Formula; Space group; Method; Computed VBM–CBM gap [eV]
monoclinic RbKCu2H4; P2/c; HSE06; 2.46
tetragonal K2MnAuAs; P4/nmm; r2SCAN+rVV10; 0.00